We ran r²SCAN+U+rVV10 on CoCm7Cl12 [R-3] and found that its volume per atom is 29.4 A^3/atom.